Q: What does r²SCAN+D3(BJ) give for VSn$_{2}$TaTe$_{7}$Se (Pm) (at 8 GPa)?
A: The atomic volume is 24.7 A^3/atom.

Q: What does r²SCAN+D3(BJ)-ATM+SOC give for BaGaAlSe4 (P4/nbm) (+1.5% biaxial strain in the (001) plane)?
A: The atomic volume is 29.4 A^3/atom.

Q: What does OFR2 give for TaIrCu (Cmcm)?
A: The atomic volume is 15.0 A^3/atom.

Task: estimate the r²SCAN+rVV10+SOC result for Sn$_{3}$TeSe$_{5}$ (R3) (-0.75% biaxial strain parallel to (0001)).
Answer: atomic volume 27.3 A^3/atom